* h-GaTe: r2SCAN+rVV10 α_V/3 at 1000 K 10.9 ppm/°C